Calculated properties

monoclinic Ga₂Al₄N₃P₃ (Cm), -2% biaxial strain parallel to (100) by PBEsol -> volume 14.6 Å³ per atom
TbGa (Cmcm) by r²SCAN -> G 46.1 GPa, elastic modulus 114 GPa, Poisson's ratio ν 0.24, volumetric mass density 7.90 g/cm³, bulk modulus 71.8 GPa, universal anisotropy index A^U 0.38
rhombohedral AgBiSe₂, Se monovacancy by r2SCAN with HSE06 band edges (remark: further charges may be stable) -> ZPL for capture of a valence-band hole (initial charge state +1) 0.44 eV, dFC (hole capture, initial charge state +1) 0.29 eV, ⟨ħω⟩ (h⁺ capture, initial q = +1) 12 meV, S (Huang–Rhys, lower bound) for h⁺ capture at q = +1 23.4, classical NMP hole-capture barrier (initial charge state +1) 0.02 eV
Ruddlesden–Popper Nd₂Ti₂O₅S₂, S antisite on the O site, at (0, 0, 0) on Wyckoff site 2a, growth optimized to form this defect by r2SCAN with HSE06 band edges (remark: further charges may be stable) -> formation energy for EF in the middle of the band gap 1.35 eV
tetragonal ordered BeGe₀.₅Si₀.₅As₂ (I4̄) by r²SCAN -> G 61.0 GPa, elastic modulus 146 GPa, Poisson's ratio ν 0.20, volumetric mass density 4.49 g/cm³, bulk modulus 80.3 GPa, universal anisotropy index A^U 0.29
rhombohedral Li₂AgInCl₆ (R3) by r²SCAN -> nearest-neighbour Li–Cl distance 2.51 Å, nearest-neighbour In–Cl distance 2.52 Å, nearest-neighbour Ag–Cl distance 2.62 Å
W7MoSe16 (P-6m2) by r2SCAN+rVV10 -> second-order elastic constant C11 201 GPa, second-order elastic constant C12 42.9 GPa, second-order elastic constant C13 11.1 GPa, second-order elastic constant C33 48.3 GPa, second-order elastic constant C44 16.0 GPa
a-Ge₀.₃₃Te₀.₃₉Se₀.₂₈ by r2SCAN with HSE06's shift (remark: a learned potential made the glass; this method failed a lab check: Tauc gap, between like materials) -> calculated Tauc bandgap Eg 0.816 eV
cubic ScAg₄Al (F4̄3m), lattice parameters set to ScCu₄Al values by r²SCAN -> lowest zone-center optical phonon frequency (negative if imaginary) -105.3 cm⁻¹
tetragonal BiGa₂S₄ (P4/nnc), N at the S position by r2SCAN with HSE06 band edges -> ZPL position for electron capture by a center of charge 0 2.51 eV, lattice reorganization energy λ (e⁻ capture, initial q = 0) 0.67 eV, ⟨ħω⟩ (e⁻ capture, initial q = 0) 28 meV, Huang–Rhys factor (lower bound) for electron capture in the 0 charge state 23.7, classical electron capture barrier for charge state 0 1.27 eV, PL band maximum ħω_max for radiative capture of a CBM electron in charge state 0 1.85 eV
NbSn2SSe5 (P3m1) by HSE06+D3(BJ) -> density of states within about 0.2 eV of the Fermi energy 0.205 states/eV per atom
monoclinic K₃Bi₂PuSe₆ (C2/m) by r2SCAN+rVV10 shifted to the HSE06 gap -> calculated onset energy in excess of the band gap Eg 1.00 eV, direct absorption onset at α = 10 μm⁻¹ 3.97 eV, α_dir(589 nm) 0.00 per μm, photovoltaic efficiency limit of a 0.5 μm film from direct optical transitions 3.8 %